[r²SCAN shifted to the HSE06 gap] CsIrO4 (C2/c): refractive index at long wavelengths = 2.12, electronic permittivity = 4.51, refractive index at 589 nm = 2.27, birefringence at long wavelengths = 0.396, birefringence at 589 nm = 0.469, onset of direct absorption at 1 per μm = 2.02 eV
[r²SCAN+rVV10 shifted to the HSE06 gap] K2Sc2TeS6 (C2/m): refractive index at long wavelengths = 2.58, electronic permittivity = 6.64, refractive index at 589 nm = 2.87, birefringence at long wavelengths = 0.331, birefringence at 589 nm = 0.515, Abbe number = 5.5
[r²SCAN shifted to the HSE06 gap + SOC] RbKSn2Bi2 intermetallic (P3m1): refractive index at long wavelengths = 4.35, electronic permittivity = 19.0, refractive index at 589 nm = 3.80, birefringence at long wavelengths = 0.917, birefringence at 589 nm = 1.146, onset of direct absorption at 1 per μm = 0.22 eV
[r²SCAN shifted to the HSE06 gap] RbMgH2F (P4/mmm): refractive index at long wavelengths = 1.66, electronic permittivity = 2.77, refractive index at 589 nm = 1.69, birefringence at long wavelengths = 0.073, birefringence at 589 nm = 0.085, Abbe number = 35
[r²SCAN+rVV10 shifted to the HSE06 gap] potassium aluminum sulfide (KAlS2) (C2/c): refractive index at long wavelengths = 1.91, electronic permittivity = 3.66, refractive index at 589 nm = 1.96, birefringence at long wavelengths = 0.082, birefringence at 589 nm = 0.090, Abbe number = 27
[r²SCAN shifted to the HSE06 gap] yttrium silver fluoride (YAg2F6) (C2/m): refractive index at long wavelengths = 2.32, electronic permittivity = 5.40, refractive index at 589 nm = 1.37, birefringence at long wavelengths = 1.625, birefringence at 589 nm = 1.118, onset of direct absorption at 1 per μm = 0.89 eV
[r²SCAN shifted to the HSE06 gap] RbZn(SO4)Cl (P21/c): refractive index at long wavelengths = 1.57, electronic permittivity = 2.47, refractive index at 589 nm = 1.59, birefringence at long wavelengths = 0.045, birefringence at 589 nm = 0.047, Abbe number = 66
[r²SCAN shifted to the HSE06 gap] strontium yttrium fluoride (SrY2F8) (C2): refractive index at long wavelengths = 1.54, electronic permittivity = 2.37, refractive index at 589 nm = 1.55, birefringence at long wavelengths = 0.013, birefringence at 589 nm = 0.013, Abbe number = 100
[r²SCAN shifted to the HSE06 gap + SOC] PbAl(OH)2F3 (P-1): refractive index at long wavelengths = 1.71, electronic permittivity = 2.94, refractive index at 589 nm = 1.74, birefringence at long wavelengths = 0.022, birefringence at 589 nm = 0.026, Abbe number = 39; vs experiment: refractive index = 1.691 (artroeite, single crystal, at 589 nm, greatest principal value)
[r²SCAN+U shifted to the HSE06 gap] calcium bismuth chromium oxide (CaBiCrO5) (P21/c): refractive index at long wavelengths = 2.07, electronic permittivity = 4.30, refractive index at 589 nm = 2.34, birefringence at long wavelengths = 0.194, birefringence at 589 nm = 0.521, onset of direct absorption at 1 per μm = 2.29 eV
[r²SCAN+rVV10 shifted to the HSE06 gap] LaCuSnTeSe2 (Cmcm): refractive index at long wavelengths = 3.29, electronic permittivity = 10.8, refractive index at 589 nm = 4.32, birefringence at long wavelengths = 0.427, birefringence at 589 nm = 1.024, onset of direct absorption at 1 per μm = 1.94 eV
[r²SCAN+U+rVV10 shifted to the HSE06 gap] Cs2WSCl5 (I4mm): refractive index at long wavelengths = 2.01, electronic permittivity = 4.03, refractive index at 589 nm = 2.16, birefringence at long wavelengths = 0.273, birefringence at 589 nm = 0.453, onset of direct absorption at 1 per μm = 2.55 eV